First-principles data

formula & symmetry & theory & result \\
\hline
La6SnPbO4 & Cmmm & DFT-HSE06 & conventional cell volume 566.9 Å³; number of formula units Z 2 \\
Al2NbCs3Si3 & P-62m & DFT-PBE & conventional cell volume 307.8 Å³; number of atoms in the cell 9; volume per atom 34.20 Å³ \\
CrVO4-type InPO4 & - & DFT-PBEsol & unit-cell volume 292.8 Å³; number of atoms in the cell 24 \\
AlTlCu2SeS3 & P1 & GAM & unit cell volume 181.3 Å³; number of formula units Z 1; volume per atom 22.66 Å³ \\
Au2Si & Fm-3m & DFT-PBEsol & volume of the conventional unit cell 213.0 Å³; number of formula units Z 4 \\
CuInSSe & P3m1 & DFT-PBEsol & unit-cell volume (Z = 1) 90.37 Å³; volume per atom 22.59 Å³ \\
Hg3Zn3SSe5 & P3m1 & vdW-DF-cx & unit cell volume (12 atoms) 313.6 Å³ \\
SnPbSrBa5O2 & P4/mmm & PBE+D3 & cell volume V (Z = 1) 322.0 Å³ \\
MgGaZn2Li & I-4m2 & DFT-HSE06 & volume of the conventional unit cell 193.8 Å³; number of formula units Z 2; volume per atom 19.38 Å³ \\
MoTa3Ti & Cm & DFT-r2SCAN & unit-cell volume 172.7 Å³; number of formula units Z 2 \\
Cs2CoSiO4 & Cmc21 & DFT-PBE & unit cell volume 618.6 Å³; number of formula units Z 4 \\
Sc8AsP3Te4 & R-3m & r2SCAN+SOC & conventional cell volume (hexagonal axes, 48 atoms) 1064 Å³ \\